DFT results

r²SCAN+U+rVV10 run on KPbCoBr5 (C2/c) finished: magnetic moment = 0.00 μ_B/atom
DFT (r2SCAN) run on CoGeAs (Pmn21) (remark: the magnetic order is undecided) finished: magnetic moment = 0.08 μ_B/atom
r²SCAN+rVV10 run on NbIn3Sn (R-3m) finished: magnetic moment = 0.00 μ_B/atom
DFT (r2SCAN) run on rhombohedral Fe3Ge2 (R-3m, rhombohedral) finished: magnetic moment = 0.00 μ_B/atom [measured: Fe1.5Ge (alloy, Ni2In type, P63/mmc): saturation moment per atom 0.84 μB]
r²SCANh run on monoclinic CaCdTi2O6 (Pm, monoclinic) finished: magnetic moment = 0.00 μ_B/atom
DFT (r2SCAN) run on cubic Sr2MgIrO6 (Fm-3m, cubic) finished: magnetic moment = 0.00 μ_B/atom
r²SCAN+U run on orthorhombic NaMnO2 finished: magnetic moment = 0.00 μ_B/atom
DFT (PBEsol) run on rhombohedral MgMnRu2 (R-3m, rhombohedral), +3% equibiaxial strain in (0001), other strain components zero finished: magnetic moment = 0.00 μ_B/atom
DFT (r2SCAN) run on YCo6Sn6 (Immm) finished: magnetic moment = 0.00 μ_B/atom
DFT (r2SCAN) run on Ti2V3Mn (R-3m) finished: magnetic moment = 0.00 μ_B/atom
r²SCAN+U+rVV10 run on rhombohedral Na2MnInCl6 (R3, rhombohedral) finished: magnetic moment = 0.40 μ_B/atom
DFT (r2SCAN) run on monoclinic Ca3Mn2N4 (C2/m, monoclinic) finished: magnetic moment = 0.00 μ_B/atom